Computed values

crystal, symmetry, theory, remark, result
Ti₂NbAl₅, I4/mmm, DFT (r2SCAN), -, "absorption cross section per particle volume (C_abs/V) for a small sphere immersed in water, 400 to 700 nm 13 μm²/μm³; absorption cross section per particle volume (C_abs/V) for a small sphere immersed in water, 700 to 1350 nm 5.1 μm²/μm³"
CaCrO(AsO₄), C2/c, r2SCAN+U, without LO-TO splitting, highest Γ-point phonon frequency 870 1/cm